Calculations on cesium hydroxide in #62 with DFT-r2SCAN yield an average on-site force constant of Cs of 36 N/m, an average on-site force constant of O of 279 N/m and an average on-site force constant of H of 266 N/m.

With r2SCAN+rVV10, we obtain for monoclinic Ta2O5(110) on cubic BP(110) a work of interfacial separation of 0.80 J/m^2, a shortest film–substrate distance of 1.48 Å and an interfacial dipole shift of -1.29 eV.

Calculations on BaZnCu2P2 in P-3m1 with DFT-r2SCAN yield a calculated E_gap of 0.00 eV.

Calculations on the (110) Ir2RhTe6 surface in #12 (7.9 Å film) with HISS (remark: doubtful: it includes the strain energy of another functional's geometry) yield a surface energy γ of 1.19 J/m^2.